DFT results

Calculations on KO8Ru4 [I4/m] with PBEsol+DMFT at 600 K yield a magnetic-ion share of the DMFT DOS at the gap edge where that share is smaller (0 if gapless or if a wide band sets the gap) of 0.0 %.
Calculations on LuNi4P2 [P4_2/mnm] with PBEsol+DMFT at 600 K with a fixed double counting yield a magnetic-ion share of the DMFT DOS at the gap edge where that share is smaller (0 if gapless or if a wide band sets the gap) of 0.0 %.
With PBEsol+DMFT at 600 K, we obtain for F5NiRb2 [P4/mmm] (double counting: following, kelvin: 600) a magnetic-ion share of the DMFT DOS at the gap edge where that share is smaller (0 if gapless or if a wide band sets the gap) of 49 %.
With PBEsol+DMFT at 600 K with a fixed double counting, we obtain for B2CrMo2 [P4/mbm] (double counting: fixed, kelvin: 600) a magnetic-ion share of the DMFT DOS at the gap edge where that share is smaller (0 if gapless or if a wide band sets the gap) of 0.0 %.